Computed values

| compound | symmetry | theory | remark | result |
|---|---|---|---|---|
| monoclinic LiY<sub>2</sub>RuO<sub>6</sub> | P2<sub>1</sub>/c | HSE06 | not the ground state | volume of the conventional unit cell (Z = 2) 224.1 Å³; volume per atom 11.20 Å³ |
| tetragonal Bi<sub>2</sub>ZnO<sub>6</sub> | P4<sub>2</sub>/mnm | r²SCAN+rVV10 | - | cell volume (18 atoms) 228.1 Å³ |
| orthorhombic CoPd<sub>2</sub>Ni | Pmm2 | EAM (force field) | - | volume of the conventional unit cell (Z = 1) 52.61 Å³ |
| rhombohedral SrCaS<sub>2</sub> | R-3m | HSE06 | - | unit cell volume (hexagonal axes) 303.1 Å³; number of atoms in the cell 12; volume per atom 25.26 Å³ |
| triclinic Li<sub>2</sub>CoIO<sub>6</sub> | P-1 | r²SCAN+U | - | unit cell volume 98.70 Å³; number of formula units Z 1; volume per atom 9.870 Å³ |
| K2TlCl3 | Immm | N12-SX | - | unit-cell volume 389.2 Å³; number of atoms in the cell 12; volume per atom 32.43 Å³ |
| Ga3AlP3Sb | Amm2 | r2SCAN | - | unit cell volume 357.1 Å³; number of atoms in the cell 16 |
| Cd2AsCl | P3m1 | PBE | - | volume of the unit cell 124.5 Å³; number of atoms in the cell 4 |